First-principles data

Task: estimate the DFT-r2SCAN result for Zr3Co8Cu in R3m.
Answer: ρ 8.37 g/cm3, decomposition energy (negative if stable) 47 meV/atom, cohesive energy Ec 5.07 eV/atom and N(EF) 0.97 per eV per atom

Task: estimate the DFT-r2SCAN result for FePtSb2Te2 in P21.
Answer: ρ 9.54 g/cm3 and cohesive energy Ec 3.57 eV/atom

Task: estimate the DFT-r2SCAN result for LiGa2 in P63/mmc.
Answer: ρ 4.76 g/cm3, decomposition energy (negative if stable) 12 meV/atom and N(EF) 0.32 per eV per atom

Task: estimate the DFT-r2SCAN result for Ba2ScIr2O2 in I4/mmm.
Answer: ρ 8.93 g/cm3, decomposition energy (negative if stable) 249 meV/atom, cohesive energy Ec 5.74 eV/atom and N(EF) 0.53 per eV per atom